Computed values

orthorhombic HfTi2N3 (Immm, No. 71) by DFT-r2SCAN → conventional cell volume (Z = 2) 123.4 Å³, volume per atom 10.28 Å³
tetragonal HfMoSn (I4/mmm, No. 139) by DFT-PBEsol → volume of the conventional unit cell 237.0 Å³, number of atoms in the cell 12, volume per atom 19.75 Å³
tephroite (Mn2SiO4) by r2SCAN+U → conventional cell volume 325.6 Å³, number of formula units Z 4
tetragonal Ni6Pd9In (P4/mmm, No. 123) by DFT-r2SCAN → cell volume (Z = 1) 218.9 Å³, volume per atom 13.68 Å³